r²SCAN+rVV10 predicts that Cd4AlPTe4 (space group P21, #4) has a ρ_calc of 5.36 g/cm^3, an energy above the convex hull of competing phases of 85 meV per atom and a cohesive energy (E_coh) of 2.74 eV per atom. ωB97X predicts that MgSiAsP (space group C2, #5) (C2 atomic arrangement) (remark: doubtful: it includes the strain energy of another functional's geometry) has a ΔE vs. I212121 order of 0.504 meV per atom. r2SCAN gives Hf6BP2 (space group P-62m, #189) a mean atoms-in-molecules (AIM) basin volume for Hf of 16.0 Å3, a mean atoms-in-molecules (AIM) basin volume for B of 15.0 Å3 and a mean atoms-in-molecules (AIM) basin volume for P of 21.7 Å3. r²SCANh predicts that beta-hafnium molybdate has a formation energy from the elements of -2.53 eV per atom. HSE06+D3(BJ) gives BrF5 (bromine pentafluoride) (space group Cmc21, #36) (under an applied pressure of 4.5 GPa) a lowest q = 0 optical phonon frequency ν_opt (minus sign if imaginary) of -53.11 1/cm. r2SCAN gives Nd3Si2O8Cl (space group C2/c, #15) (remark: without LO-TO splitting) an ω_max(Γ) of 1030 1/cm. r²SCAN+rVV10 predicts that trigonal selenium (temp. 600 K) has a κL along a of 0.49 W m-1 K-1, a κ_lat (b axis) of 0.49 W m-1 K-1 and a κL along c of 2.4 W m-1 K-1. Boltzmann equation in PET-OMat, on a structure that the potential relaxed and DFT didn't predicts that MnWO4 (manganese tungstate) (space group P2/c, #13) (temperature: 300) has a mean frequency-normalised phonon linewidth at 300 K from MLIP-based Boltzmann transport of 1.88 %, a κC/(κP + κC) at 300 K (phonon BTE, ML potential) of 4.74 %, a MLIP-BTE ratio of four-phonon to total scattering for heat-conducting modes at T = 300 K of 4.5 % and a Λ at κ_cum/κL = 0.5 (MLP-based phonon BTE, 300 K) of 21.6 nm.